When Cd1 H1 Li1 Se1 (space group R-3m, No. 166) is calculated with PBEsol, the cell volume (hexagonal axes, 24 atoms) is 438.2 Å³.

We ran PET-OMAD-S (machine-learned potential) on SnSi5Ge6 (space group Pmm2) and found that its cell volume (Z = 1) is 267.2 Å³.